[r2SCAN+U] beta-FeNaO2: 11 component of the elastic stiffness tensor in Voigt notation = 111 GPa, 12 component of the elastic stiffness tensor in Voigt notation = 73.4 GPa, 13 component of the elastic stiffness tensor in Voigt notation = 46.5 GPa, 22 component of the elastic stiffness tensor in Voigt notation = 117 GPa, 23 component of the elastic stiffness tensor in Voigt notation = 62.4 GPa, 33 component of the elastic stiffness tensor in Voigt notation = 105 GPa
[r2SCAN+rVV10] F8Nb2O in P2/c: 11 component of the elastic stiffness tensor in Voigt notation = 23.2 GPa, 12 component of the elastic stiffness tensor in Voigt notation = 7.9 GPa, 13 component of the elastic stiffness tensor in Voigt notation = 18.7 GPa, 22 component of the elastic stiffness tensor in Voigt notation = 32.1 GPa, 23 component of the elastic stiffness tensor in Voigt notation = 7.6 GPa, 33 component of the elastic stiffness tensor in Voigt notation = 32.7 GPa
[DFT-r2SCAN] GePd5 in C2/m: 46 component of the elastic stiffness tensor in Voigt notation = 17.1 GPa
[DFT-r2SCAN] Co2Ni3Ir in Cmmm: 11 component of the elastic stiffness tensor in Voigt notation = 299 GPa, 12 component of the elastic stiffness tensor in Voigt notation = 244 GPa, 13 component of the elastic stiffness tensor in Voigt notation = 154 GPa, 22 component of the elastic stiffness tensor in Voigt notation = 295 GPa, 23 component of the elastic stiffness tensor in Voigt notation = 181 GPa, 33 component of the elastic stiffness tensor in Voigt notation = 349 GPa
[DFT-r2SCAN] Se4SiY5 in I4/m: 16 component of the elastic stiffness tensor in Voigt notation = 21.4 GPa
[DFT-r2SCAN] InMgPt in F-43m: 11 component of the elastic stiffness tensor in Voigt notation = 128 GPa, 12 component of the elastic stiffness tensor in Voigt notation = 75.2 GPa, 44 component of the elastic stiffness tensor in Voigt notation = 23.1 GPa
[r2SCAN+rVV10] Ag2BeSnTe4 in I-42m: 11 component of the elastic stiffness tensor in Voigt notation = 59.6 GPa, 12 component of the elastic stiffness tensor in Voigt notation = 42.8 GPa, 13 component of the elastic stiffness tensor in Voigt notation = 40.7 GPa, 33 component of the elastic stiffness tensor in Voigt notation = 67.9 GPa, 44 component of the elastic stiffness tensor in Voigt notation = 20.9 GPa, 66 component of the elastic stiffness tensor in Voigt notation = 24.5 GPa
[r2SCAN+rVV10] C10H10ClNO in P21: 11 component of the elastic stiffness tensor in Voigt notation = 14.8 GPa, 12 component of the elastic stiffness tensor in Voigt notation = 10.9 GPa, 13 component of the elastic stiffness tensor in Voigt notation = 15.0 GPa, 22 component of the elastic stiffness tensor in Voigt notation = 19.1 GPa, 23 component of the elastic stiffness tensor in Voigt notation = 11.4 GPa, 33 component of the elastic stiffness tensor in Voigt notation = 18.1 GPa
[r2SCAN+U] FeMg14MnO16 in Pmmm: 11 component of the elastic stiffness tensor in Voigt notation = 297 GPa, 12 component of the elastic stiffness tensor in Voigt notation = 100 GPa, 13 component of the elastic stiffness tensor in Voigt notation = 97.0 GPa, 22 component of the elastic stiffness tensor in Voigt notation = 305 GPa, 23 component of the elastic stiffness tensor in Voigt notation = 100 GPa, 33 component of the elastic stiffness tensor in Voigt notation = 297 GPa
[DFT-r2SCAN] RuTiV2 in Immm: 44 component of the elastic stiffness tensor in Voigt notation = 118 GPa, 55 component of the elastic stiffness tensor in Voigt notation = 83.4 GPa, 66 component of the elastic stiffness tensor in Voigt notation = 85.8 GPa
[DFT-r2SCAN] V6Ga2Al in P-1: 24 component of the elastic stiffness tensor in Voigt notation = 1.4 GPa, 25 component of the elastic stiffness tensor in Voigt notation = 22.4 GPa, 26 component of the elastic stiffness tensor in Voigt notation = -10.6 GPa, 34 component of the elastic stiffness tensor in Voigt notation = -10.4 GPa, 35 component of the elastic stiffness tensor in Voigt notation = -20.8 GPa, 36 component of the elastic stiffness tensor in Voigt notation = 12.9 GPa
[r2SCAN+U+rVV10] C14H28CoNa2O20 in P-1: 44 component of the elastic stiffness tensor in Voigt notation = 16.0 GPa, 55 component of the elastic stiffness tensor in Voigt notation = 15.5 GPa, 66 component of the elastic stiffness tensor in Voigt notation = 9.5 GPa, 14 component of the elastic stiffness tensor in Voigt notation = -1.7 GPa, 15 component of the elastic stiffness tensor in Voigt notation = -2.2 GPa, 16 component of the elastic stiffness tensor in Voigt notation = 3.7 GPa
[r2SCAN+rVV10] F5O2Sn in C2: 44 component of the elastic stiffness tensor in Voigt notation = 4.7 GPa, 55 component of the elastic stiffness tensor in Voigt notation = 14.0 GPa, 66 component of the elastic stiffness tensor in Voigt notation = 10.9 GPa, 15 component of the elastic stiffness tensor in Voigt notation = 6.0 GPa, 25 component of the elastic stiffness tensor in Voigt notation = -1.9 GPa, 35 component of the elastic stiffness tensor in Voigt notation = 5.9 GPa
[r2SCAN+rVV10] CHCl3 in Pnma: 11 component of the elastic stiffness tensor in Voigt notation = 14.9 GPa, 12 component of the elastic stiffness tensor in Voigt notation = 5.8 GPa, 13 component of the elastic stiffness tensor in Voigt notation = 5.7 GPa, 22 component of the elastic stiffness tensor in Voigt notation = 17.4 GPa, 23 component of the elastic stiffness tensor in Voigt notation = 6.0 GPa, 33 component of the elastic stiffness tensor in Voigt notation = 21.4 GPa
[r2SCAN+rVV10] RbAgSe4 in P212121: 44 component of the elastic stiffness tensor in Voigt notation = 11.0 GPa, 55 component of the elastic stiffness tensor in Voigt notation = 8.6 GPa, 66 component of the elastic stiffness tensor in Voigt notation = 11.9 GPa
[DFT-r2SCAN] ordered Sr0.8Ca0.2 in C2/m: 44 component of the elastic stiffness tensor in Voigt notation = 8.6 GPa, 55 component of the elastic stiffness tensor in Voigt notation = 5.6 GPa, 66 component of the elastic stiffness tensor in Voigt notation = 3.7 GPa, 15 component of the elastic stiffness tensor in Voigt notation = 1.3 GPa, 25 component of the elastic stiffness tensor in Voigt notation = 2.9 GPa, 35 component of the elastic stiffness tensor in Voigt notation = -3.5 GPa
[DFT-r2SCAN] Fe2Ni8Rh in C2/m: 11 component of the elastic stiffness tensor in Voigt notation = 358 GPa, 12 component of the elastic stiffness tensor in Voigt notation = 179 GPa, 13 component of the elastic stiffness tensor in Voigt notation = 108 GPa, 22 component of the elastic stiffness tensor in Voigt notation = 287 GPa, 23 component of the elastic stiffness tensor in Voigt notation = 178 GPa, 33 component of the elastic stiffness tensor in Voigt notation = 358 GPa
[r2SCAN+rVV10] AsCd2Sb3Sn2 in C2: 44 component of the elastic stiffness tensor in Voigt notation = 27.7 GPa, 55 component of the elastic stiffness tensor in Voigt notation = 18.6 GPa, 66 component of the elastic stiffness tensor in Voigt notation = 29.2 GPa, 15 component of the elastic stiffness tensor in Voigt notation = -7.3 GPa, 25 component of the elastic stiffness tensor in Voigt notation = 0.5 GPa, 35 component of the elastic stiffness tensor in Voigt notation = 7.2 GPa
[r2SCAN+U and HSE06] Mn2O6SnZn in R3: 11 component of the elastic stiffness tensor in Voigt notation = 309 GPa, 12 component of the elastic stiffness tensor in Voigt notation = 150 GPa, 13 component of the elastic stiffness tensor in Voigt notation = 109 GPa, 33 component of the elastic stiffness tensor in Voigt notation = 234 GPa, 44 component of the elastic stiffness tensor in Voigt notation = 49.1 GPa, 14 component of the elastic stiffness tensor in Voigt notation = 13.5 GPa
[DFT-r2SCAN] Ba2GaInPd6 in R-3: 11 component of the elastic stiffness tensor in Voigt notation = 119 GPa, 12 component of the elastic stiffness tensor in Voigt notation = 56.2 GPa, 13 component of the elastic stiffness tensor in Voigt notation = 52.5 GPa, 33 component of the elastic stiffness tensor in Voigt notation = 103 GPa, 44 component of the elastic stiffness tensor in Voigt notation = 9.2 GPa, 14 component of the elastic stiffness tensor in Voigt notation = -4.0 GPa
[r2SCAN+rVV10] La4Bi2SbTe in P2/m: 46 component of the elastic stiffness tensor in Voigt notation = 20.5 GPa
[DFT-r2SCAN] Bi2CaMn2 in P2_1/m: 11 component of the elastic stiffness tensor in Voigt notation = 74.4 GPa, 12 component of the elastic stiffness tensor in Voigt notation = 25.1 GPa, 13 component of the elastic stiffness tensor in Voigt notation = 26.4 GPa, 22 component of the elastic stiffness tensor in Voigt notation = 79.3 GPa, 23 component of the elastic stiffness tensor in Voigt notation = 22.3 GPa, 33 component of the elastic stiffness tensor in Voigt notation = 66.3 GPa
[r2SCAN+rVV10 and r2SCAN] Th3P4-type As4Th3: 11 component of the elastic stiffness tensor in Voigt notation = 187 GPa, 12 component of the elastic stiffness tensor in Voigt notation = 63.5 GPa, 44 component of the elastic stiffness tensor in Voigt notation = 54.8 GPa
[DFT-r2SCAN] C4NSc8 in R-3m: 11 component of the elastic stiffness tensor in Voigt notation = 243 GPa, 12 component of the elastic stiffness tensor in Voigt notation = 65.3 GPa, 13 component of the elastic stiffness tensor in Voigt notation = 44.8 GPa, 33 component of the elastic stiffness tensor in Voigt notation = 207 GPa, 44 component of the elastic stiffness tensor in Voigt notation = 55.2 GPa, 14 component of the elastic stiffness tensor in Voigt notation = 11.3 GPa